DFT results

1. AgIn5V6O24 in P-1: r²SCAN+U volume of the conventional unit cell (Z = 1) 488.9 Å³
2. orthorhombic MnAgO4 in Imma: r2SCAN volume of the conventional unit cell 319.9 Å³, number of formula units Z 4
3. YP12I3 in P-1: r²SCAN+rVV10 volume of the conventional unit cell (32 atoms) 792.6 Å³, volume per atom 24.77 Å³
4. orthorhombic PdIn2ClBr3 in Amm2: r2SCAN volume of the conventional unit cell (14 atoms) 465.4 Å³
5. monoclinic NpBaNa2Cl8 in P2/m: r²SCAN+rVV10 volume of the conventional unit cell 356.0 Å³, number of atoms in the cell 12
6. tetragonal AuHf2 in I4/mmm: PET-OMAD-S (machine-learned potential) volume of the conventional unit cell 119.1 Å³, number of formula units Z 2, volume per atom 19.84 Å³
7. hexagonal GaB5N3P3 in P-6m2: optB88-vdW volume of the conventional unit cell (Z = 1) 162.2 Å³, volume per atom 13.52 Å³
8. monoclinic Zn2Ge2AsP3 in C2: PBE volume of the conventional unit cell (16 atoms) 338.6 Å³
9. trigonal Te4As3PI4 in P3m1: r²SCAN+D3(BJ) volume of the conventional unit cell 376.7 Å³, number of atoms in the cell 12
10. tetragonal AlCuMg2Te4 in I-42m: LDA volume of the conventional unit cell (16 atoms) 463.3 Å³
11. tetragonal Ca7BaTe8F48 in I4mm: r²SCAN0 volume of the conventional unit cell (128 atoms) 2572 Å³
12. orthorhombic ordered Zr0.5Ti0.5Si2 in Amm2: r2SCAN volume of the conventional unit cell 185.8 Å³, number of atoms in the cell 12, volume per atom 15.48 Å³
13. cubic TaC: PBEsol volume of the conventional unit cell 87.84 Å³, number of formula units Z 4, volume per atom 10.98 Å³
14. trigonal Te: rSCAN (remark: doubtful: it relaxed to a cell whose proportions differ from the given one's by over 8%) volume of the conventional unit cell (3 atoms) 107.9 Å³
15. monoclinic RhAs2 in P21/c: r2SCAN volume of the conventional unit cell 209.6 Å³, number of atoms in the cell 12, volume per atom 17.47 Å³
16. tetragonal Al2Au2Cs in I4/mmm: PBE volume of the conventional unit cell 303.1 Å³, number of atoms in the cell 10
17. trigonal La2ScYO6 in P-3m1: MACE-MPA-0 (machine-learned potential) volume of the conventional unit cell (Z = 1) 167.6 Å³
18. Fe7Ge4O16 in P2/m: r²SCAN+U volume of the conventional unit cell (Z = 1) 292.9 Å³
19. tetragonal AlNaGe in P4/nmm: optB88-vdW volume of the conventional unit cell (Z = 2) 130.3 Å³, volume per atom 21.72 Å³
20. hexagonal GaNiFe in P63/mmc: r2SCAN volume of the conventional unit cell 72.90 Å³, number of formula units Z 2
21. rhombohedral KRbO in R-3m: PET-OMat-S (machine-learned potential) (remark: doubtful: it relaxed to a cell whose proportions differ from the given one's by over 8%) volume of the conventional unit cell (hexagonal axes) 459.9 Å³, number of atoms in the cell 18
22. cubic LuBa2PO6 in Fm-3m: rSCAN volume of the conventional unit cell (Z = 4) 507.2 Å³
23. tetragonal Ru2KP2 in I4/mmm: r²SCAN+rVV10 volume of the conventional unit cell 196.8 Å³, number of formula units Z 2
24. rhombohedral YRb2CsI6 in R3: PBEsol volume of the conventional unit cell (hexagonal axes, 30 atoms) 1557 Å³
25. monoclinic ScY3Si6N8O6 in Cm: PBEsol volume of the conventional unit cell 551.1 Å³, number of formula units Z 2
26. FeNi2 in I4/mmm: r2SCAN volume of the conventional unit cell 65.64 Å³, number of formula units Z 2, volume per atom 10.94 Å³
27. Ba2PbCl6 in P-62m: r²SCAN+rVV10 volume of the conventional unit cell 245.6 Å³, number of formula units Z 1, volume per atom 27.29 Å³
28. cubic AsTe in Fm-3m: TM volume of the conventional unit cell (Z = 4) 198.2 Å³
29. orthorhombic W2SSe3 in Pmn21: PET-OMat-S+D3(BJ) (machine-learned potential) volume of the conventional unit cell 233.1 Å³, number of formula units Z 2
30. hexagonal Nb2TaCN2 in P-6m2: MACE-MPA-0 (machine-learned potential) volume of the conventional unit cell 66.49 Å³, number of atoms in the cell 6, volume per atom 11.08 Å³
31. hexagonal InTi2C in P63/mmc: MACE-MPA-0 (machine-learned potential) volume of the conventional unit cell (Z = 2) 122.1 Å³, volume per atom 15.26 Å³
32. monoclinic V2HfO6 in Cm: r²SCAN+U volume of the conventional unit cell 201.8 Å³, number of atoms in the cell 18